formula  symmetry  system  theory  remark  peak relaxation-time-normalized power factor at 300 K [×10¹⁰ W/(m K² s)]  peak relaxation-time-normalized power factor at 600 K [×10¹⁰ W/(m K² s)]  peak relaxation-time-normalized power factor at 900 K [×10¹⁰ W/(m K² s)]
SrGa2P2  #166  free carriers (electrons)  HSE06+SOC  -  17  46  79
Na2MgGeO4  #7  mobile holes (h⁺)  r2SCAN+SOC  The holes are so heavy that they may hop rather than move in bands, which the calculation assumes  11  12  12